Crystal & Symmetry & System & Theory & Remark & Result \\
\hline
SrCu$_{2}$OSe & Cmcm, no. 63 & - & DFT (r2SCAN) & - & computed band gap 0.00 eV \\
TlCeAlS4 & P21/m & - & r²SCAN+rVV10 shifted to the HSE06 gap & - & refractive index at long wavelengths 2.79; electronic permittivity 7.77; refractive index at 589 nm 3.38; birefringence at long wavelengths 0.224; birefringence at 589 nm 0.375; onset of direct absorption at 1 per μm 1.38 eV \\
La$_{6}$PdSb$_{2}$ & P$\bar{6}$2m, no. 189 & antimony-121 Mössbauer spectra & r²SCAN+rVV10 & - & isomer shift against InSb (Sb) 1.27 mm/s \\
C4H4O2N2 & P-1 & - & r²SCAN+rVV10 shifted to the HSE06 gap & - & onset of direct absorption at 1 per μm 3.58 eV; computed onset above band gap 0.19 eV; onset of direct absorption at 10 per μm 3.88 eV; direct absorption at 589 nm 0.00 per μm; efficiency of an ideal solar cell 0.5 μm thick by direct absorption 0.9 % \\
SbRuF$_{6}$ & R$\bar{3}$, no. 148 & - & DFT (PBEsol) & - & lowest optical phonon at the zone centre (negative if imaginary) 102.0 cm⁻¹ \\
Fddd TiSi$_{2}$ (010)/Pa$\bar{3}$ PdAs$_{2}$ (111) & - & - & r²SCAN+rVV10 & - & work of separation 2.54 J/m²; shortest distance across 2.33 Å; contact potential 0.04 eV \\
K$_{3}$MnCrO$_{8}$(11$\bar{2}$0) & R3m, no. 160 & terminated by 2 O, with K$_{3}$MnCrO$_{4}$ beneath & DFT (r2SCAN) & - & surface energy 0.30 J/m² \\
Co$_{2}$RuAl$_{3}$ & P4/mmm, no. 123 & - & DFT (r2SCAN) & without LO-TO splitting & highest zone-center phonon 422 cm⁻¹ \\
Ca2CuO2Br & R-3m & - & DFT (PBEsol) & - & lowest optical phonon at the zone centre (negative if imaginary) 77.55 cm⁻¹; mean electronic relative permittivity 4.176; mean lattice thermal conductivity at 300 K 5.152 W/(m K); lattice thermal conductivity across the c axis at 300 K 5.627 W/(m K); lattice thermal conductivity along the c axis at 300 K 4.202 W/(m K); mean lattice thermal conductivity at 300 K with a single isotope of each element 5.230 W/(m K) \\
BaCuTeF & P4/nmm, no. 129 & - & rVV10 & - & formation energy -1.99 eV per atom \\
amorphous As15S85 & - & - & r²SCAN+D3 & a learned potential made the glass & formation energy 0.020 eV/atom \\
Rb$_{4}$Mg$_{3}$VF$_{12}$ & Im$\bar{3}$m, no. 229 & - & r²SCAN+U shifted to the HSE06 gap & - & onset of direct absorption at 10 per μm 9.68 eV; direct absorption at 589 nm 0.00 per μm; efficiency of an ideal solar cell 0.5 μm thick by direct absorption 0.0 % \\
MgCu2O3 & Pmmn & -0.5% uniaxial strain along [100] & DFT (PBEsol) & - & energy relative to the unstrained cell 0.262 meV/atom; uniaxial stress, positive in tension -1.404 GPa \\
NbO$_{2}$ & P6$_{3}$/mmc, no. 194 & - & HSE06+D3(BJ) & - & density of states within about 0.4 eV of the Fermi level 0.551 states/eV per atom \\
CuMnZrS$_{4}$ & Imma, no. 74 & at 300 K & DFT (r2SCAN) & metallic, and in good metals electrons carry most of the heat; the lattice part leaves out scattering by electrons, so may be too high & lattice thermal conductivity 3.0 W/(m K); isotopically pure lattice thermal conductivity 3.0 W/(m K); lattice thermal conductivity in 100 nm grains 1.9 W/(m K); lattice thermal diffusivity 1.5 mm²/s; isochoric heat capacity 1.98 MJ/(m³ K); heat capacity weighted anharmonic linewidth percent of frequency 4.3 \\
Ni5ZnB2 & Immm & - & DFT (r2SCAN) & - & mean Bader charge (Ni) 0.02 e; mean Bader charge (Zn) 0.30 e; mean Bader charge (B) -0.19 e \\
Cs$_{2}$AcScTe$_{4}$ & P2/m, no. 10 & - & r²SCAN+rVV10 & - & electrons per atom (filled shells, Cs 5p) 6.0; band centre from the valence band top (filled shells, Cs 5p) -8.69 eV; electrons per atom (filled shells, Sc 3d) 1.6; band centre from the valence band top (filled shells, Sc 3d) -1.59 eV; electrons per atom (filled shells, Ac 6d) 1.9; electrons per atom (filled shells, Ac 5f) 0.4 \\
Ba$_{3}$Sc$_{2}$ZrS$_{7}$O$_{2}$ & C2/m, no. 12 & - & DFT (PBEsol) & - & density of states within about 0.4 eV of the Fermi level 0.484 states/eV per atom; highest zone-centre vibration of the computed cell 690.5 cm⁻¹ \\
AgNb2F11 & Ibam & - & r²SCAN shifted to the HSE06 gap & - & refractive index at 589 nm (along a) 1.59; refractive index at 589 nm (along b) 1.67; refractive index at 589 nm (along c) 1.66 \\
BaSr$_{2}$SnO & P4/mmm, no. 123 & - & DFT (PBEsol) & - & shear modulus (Hill average) 33.41 GPa; Young's modulus (Hill average) 80.66 GPa; highest zone-centre vibration of the computed cell 247.3 cm⁻¹; energy of mixing from Ba3SnO and Sr3SnO in the Pm-3m structure 21.64 meV/atom; Poisson's ratio (Hill average) 0.207; longitudinal speed of sound in a polycrystal 4.145 km/s \\
ordered GaP$_{0.4}$As$_{0.2}$Sb$_{0.4}$ & C2, no. 5 & neutral gallium on the antimony site (site 2 of 2), 30-atom cell & DFT (r2SCAN) & - & mean outward shift of the defect site's first shell of neighbours -0.120 Å; largest shift of a host atom 0.160 Å \\
BaSnBi$_{2}$ & - & (001) surface slab, about 9 Å thick (on the ordered crystal's own axes), with As for the outermost Bi & hybrid DFT (HSE06) & doubtful: the cells may differ in a second way, such as a distortion that only some of them made, so their differences needn't come from the stated change & density of states within about 0.2 eV of the Fermi level 0.487 states/eV per atom \\
Ni$_{2}$B & I4/mcm, no. 140 & +2% biaxial strain in the (001) plane, other dimensions held & DFT (PBEsol) & without LO-TO splitting & highest zone-center phonon 454 cm⁻¹ \\
V$_{2}$PuBaO$_{8}$ & No. 12 & - & r²SCAN+U & - & mean Bader charge (Ba) 1.70 e; mean Bader charge (Pu) 2.60 e; mean Bader charge (V) 2.28 e; mean Bader charge (O) -1.11 e \\